Computed values

Calculations on GeO (space group P2<sub>1</sub>2<sub>1</sub>2<sub>1</sub>, #19) with DFT-r2SCAN yield a mean on site force constant (Ge) of 199 N/m and a mean on site force constant (O) of 174 N/m.
With DFT-PBEsol, we obtain for CaMgS<sub>2</sub> (space group P4/mmm, #123) a longitudinal speed of sound in a polycrystal of 6.971 km/s, a transverse speed of sound in a polycrystal of 4.147 km/s and an elastic Debye temperature of 502.7 K.
With DFT-HSE06, we obtain for the (110) surface of Cs2ScAgF6 (space group Fm-3m) (9.5 Å film) a mean distance to the nearest neighbour of 2.255 Å, a distance between the film's outermost nuclei of 8.938 Å and a shortest distance between two atoms of 1.945 Å.
With r2SCAN+U, we obtain for RaCoTeO6 (space group C2) a mean spins with what they induce (Co) of 1 μB.
With r2SCAN with HSE06 band edges, we obtain for a nitrogen-on-oxygen substitution (NO) in hexagonal BaAl<sub>2</sub>O<sub>4</sub> (space group P6<sub>3</sub>, #173) (Wyckoff site 6c, atomic coordinates 0.18, 0.68, 0.74) (remark: further charges may be stable) a transition level above valence band (+3/+2) of 0.01 eV, a transition level below conduction band (+3/+2) of 5.80 eV, a transition level above valence band (+2/0) of 1.07 eV, a transition level below conduction band (+2/0) of 4.73 eV, a transition level above valence band (0/-1) of 2.92 eV and a transition level below conduction band (0/-1) of 2.89 eV.
Calculations on Na<sub>2</sub>Sr<sub>3</sub>ThS<sub>6</sub> (space group C2/m, #12) with r2SCAN+rVV10 yield a hole mass (along a) of 1.8 m_e, a hole mass (along b) of 2.6 m_e and a hole mass (normal to the ab plane) of 4.4 m_e.
With DFT-r2SCAN, we obtain for Sc<sub>3</sub>S<sub>4</sub> (space group C2/m, #12) a mean Bader charge (Sc) of 1.80 e and a mean Bader charge (S) of -1.35 e.
Calculations on a nitrogen-on-sulfur substitution (NS) in Mg<sub>2</sub>ZnSeS<sub>2</sub> (space group Cmc2<sub>1</sub>, #36) with r2SCAN with HSE06 band edges yield a zero phonon line (electron capture at charge 0) of 2.75 eV, a relaxation energy (electron capture at charge 0) of 0.55 eV, a mean phonon energy (electron capture at charge 0) of 40 meV, a lower bound on the Huang Rhys factor (electron capture at charge 0) of 13.8, a classical barrier to nonradiative capture (electron capture at charge 0) of 2.18 eV and an emission peak if radiative (electron capture at charge 0) of 2.20 eV.
With DFT-r2SCAN, we obtain for Ba<sub>2</sub>IrO<sub>3</sub> (space group Immm, #71) a shear modulus of 51.8 GPa, a Young's modulus of 134 GPa, a Poisson ratio of 0.30, a density of 8.17 g/cm³, a hydrostatic bulk modulus of 105 GPa and a universal anisotropy index of 0.96.
With r2SCAN with spin–orbit coupling, we obtain for Nb4MnSi (space group P4/mcc) a magnetic anisotropy constant of -0.46 MJ/m³ and a magnetic anisotropy energy of -0.29 meV per magnetic atom.
Calculations on ZrMo3B2C2 (space group Amm2) with DFT-r2SCAN yield a formation energy of -0.49 eV per atom.
Calculations on an aluminum-on-zirconium substitution next to a gallium-on-hafnium substitution (AlZr–GaHf) in HfZrO<sub>4</sub> (space group Pc, #7) (compositionally ordered alloy) with DFT-r2SCAN (remark: some electrons of Al_Zr–Ga_Hf(-4) may be the host's own; the host may rearrange around Al_Zr–Ga_Hf(-4)) yield a transition level above valence band (-2/-4) of 4.65 eV.